Calculated properties

1. NaOCN (Pnma): DFT (r2SCAN) unit cell volume (Z = 4) 218.9 Å³
2. YMoO₄ (I4₁/amd): DFT (PBEsol) unit cell volume 337.4 Å³, number of atoms in the cell 24
3. Fe₃Pt₄Ga (Pmmm): DFT (r2SCAN) unit cell volume 113.0 Å³, number of atoms in the cell 8
4. B2 MgAu (Pm-3m): PET-OMAD-S (machine-learned potential) unit cell volume 34.46 Å³, number of atoms in the cell 2
5. Cu3Au-type Pt₃Sn: DFT (r2SCAN) unit cell volume (4 atoms) 65.23 Å³, volume per atom 16.31 Å³
6. D03 LaMg₃: DFT (PBE) unit cell volume (Z = 4) 423.4 Å³, volume per atom 26.46 Å³
7. Sr₂Ni₁₅Cu₂ (R3̄m): DFT (r2SCAN) unit cell volume (hexagonal axes) 735.9 Å³, number of formula units Z 3
8. CoPd2Zn (P4mm): DFT (PBEsol) unit cell volume 52.60 Å³, number of formula units Z 1
9. K₃AlP₂ (Ibam): DFT (PBEsol) unit cell volume 680.8 Å³, number of atoms in the cell 24
10. BaCo₂Al₉ (P6/mmm): DFT (r2SCAN) unit cell volume 212.4 Å³, number of atoms in the cell 12, volume per atom 17.70 Å³
11. tetragonal BaTiO₃: DFT (PBEsol) unit cell volume (Z = 1) 63.81 Å³, volume per atom 12.76 Å³
12. Pb₂TeO₅ (C2/m): DFT (r2SCAN) unit cell volume 562.3 Å³, number of atoms in the cell 32
13. ScGa₂N₃ (Amm2): DFT (r2SCAN) unit cell volume (Z = 4) 284.6 Å³
14. YbIrSb (Pnma): DFT (r2SCAN) unit cell volume (12 atoms) 252.4 Å³
15. Ti₂Sn (P6₃/mmc): DFT (r2SCAN) unit cell volume (6 atoms) 109.2 Å³
16. TiMoCN (P4mm): DFT (r2SCAN) unit cell volume 80.05 Å³, number of atoms in the cell 8